First-principles data

According to r2SCAN, MoN2 (molybdenum nitride) [P-6m2] (temp. 600 K) has an a-axis phonon thermal conductivity κ_ph of 68 W m⁻¹ K⁻¹, a lattice thermal conductivity along the b axis of 68 W m⁻¹ K⁻¹ and a lattice thermal conductivity along [001] of 80 W m⁻¹ K⁻¹.

At the r2SCAN level, the (111) surface of Ti2Co intermetallic [Fd-3m] (top layer 3 Ti, then Co and, on the other side, top layer Co, then 3 Ti) shows an average surface energy of 2.16 J m⁻² and a mean direction-averaged surface stress (tensile positive) of 2.3 N/m.

At the r²SCAN+rVV10+SOC level, neutral lithium in an interstitial position in Pb5SnS5Te [P3m1] (36-atom supercell, referenced to the pure elements) shows a formation energy of -0.9 eV.

According to r²SCAN+rVV10, La3ScO (lanthanum scandium oxide) [Pm-3m] has an unscreened plasma energy of the conduction electrons of 4.27 eV, a lowest plasmon energy of 7.85 eV, a −Re(ε)/Im(ε) at a wavelength of 633 nm of 0.71, an absorptance averaged over the solar spectrum in the opaque limit of 32 %, a light transmittance τ_v of a 10 nm layer of 25 % and an average imaginary part of the interband relative permittivity (800–2500 nm) of 39.

Measurements on LiI (Fm-3m) find a band gap of 6.1 eV (rock salt, mostly low-temperature values). According to G0W0@r²SCAN, LiI (lithium iodide) [Fm-3m] (geometry optimized at the r²SCAN+rVV10 level) has a theoretical band gap E_g of 6.5 eV.

According to r2SCAN, Ti5WRh4 intermetallic [P4/mmm] has an electronic density of states at the Fermi level N(E_F) of 0.81 per eV per atom.

At the r2SCAN level, La3Pd2Ga9 intermetallic [Immm] shows a La-5d N(E_F) per eV per La atom of 0.45, a La-4f N(E_F) per eV per La atom of 0.061, a Pd-4d N(E_F) per eV per Pd atom of 0.18, a Ga-4s N(E_F) per eV per Ga atom of 0.055 and a Ga-4p N(E_F) per eV per Ga atom of 0.14.

At the r²SCAN+SOC level, PtTe (platinum telluride) [R-3m] shows an electronic DOS in a window of about ±0.2 eV centered on the Fermi energy of 0.445 states/eV per atom and an average Fermi velocity of 7.807 10⁵ m/s.

According to r²SCAN+U, MnCrSb2O8 [Cmmm] has a K/G of 2.07, a longitudinal sound velocity of 7.37 km/s, a transverse elastic wave velocity v_t of 4.00 km/s, a Debye velocity of 4.46 km/s, a θ_D of 596 K and a minimum lattice thermal conductivity of 1.7 W m⁻¹ K⁻¹.

According to HSE06, Zr2Ni2InBi intermetallic [I-42d] has a theoretical minimum vertical gap between the valence and conduction bands of 0.50 eV, a theoretical band gap with SOC of 0.48 eV and a theoretical smallest direct gap including spin–orbit coupling (SOC) of 0.48 eV.

At the r²SCAN+rVV10 with HSE06 band edges level, monolayer MoTeS stacked on monolayer WTeSe (remark: this method failed a lab check: barrier for holes) shows a valence-band edge of WTeSe above that of MoTeS of 0.769 eV.

According to r2SCAN, Ba6La2In4O15 (barium lanthanum indium oxide) [Cc] has an E_form of -2.6 eV per atom.